Computed values

Q: What does r2SCAN+U give for K3Cu2CrCl9 (C2/m, #12)?
A: The unit cell volume (Z = 2) is 717.6 Å³.

Q: What does r²SCAN give for CsK2As7 (R3, #146)?
A: The unit cell volume (hexagonal axes, 30 atoms) is 1102 Å³.

Q: What does HSE06 give for Cs2NaLuF6 (Fm-3m)?
A: The unit-cell volume (40 atoms) is 746.3 Å³.

Task: estimate the rev-vdW-DF2 result for SnReS2Se2 (P3m1, #156).
Answer: conventional cell volume (Z = 1) 132.2 Å³

Task: estimate the revPBE+D3(BJ) result for RbBC7 (Amm2, #38).
Answer: unit cell volume (Z = 2) 252.3 Å³

Task: estimate the PBE+D3 result for SnSiC2 (P63mc).
Answer: cell volume 106.5 Å³ and number of formula units Z 2

Q: What does r2SCAN+U give for Ba3Cu2O4F2 (I4/mmm, #139)?
A: The cell volume V (22 atoms) is 345.0 Å³.

Task: estimate the r²SCAN result for TiNiZn (Cmcm).
Answer: unit cell volume 160.4 Å³ and number of formula units Z 4

Q: What does r²SCAN give for Y2Si (P-31m, #162)?
A: The conventional cell volume (72 atoms) is 1875 Å³.

Task: estimate the WC result for KO3Cl phase II (R3m, #160).
Answer: conventional cell volume (hexagonal axes) 237.5 Å³, number of atoms in the cell 15 and volume per atom 15.83 Å³

Q: What does r²SCAN give for In2YAlN4 (C2, #5)?
A: The volume of the unit cell is 235.3 Å³ and the number of atoms in the cell is 16.

Q: What does r2SCAN+rVV10 give for TbSn3Bi5 (P3m1, #156)?
A: The volume of the conventional unit cell is 290.8 Å³ and the number of formula units Z is 1.